Ni2SiO4 in Fd-3m, temperature: 300 by Boltzmann equation in PET-OMat, on a structure that the potential relaxed and DFT didn't -> mean width of the phonons, as a share of their frequency, at 300 K by the Boltzmann equation in a learned potential 1.08 %, share of the lattice thermal conductivity that is tunnelling between modes at 300 K by the Boltzmann equation in a learned potential 1.89 %, share of the heat-carrying phonons' scattering that is by four-phonon collisions at 300 K by the Boltzmann equation in a learned potential 3.4 %, free path beyond which half of the heat is carried at 300 K by the Boltzmann equation in a learned potential 92.4 nm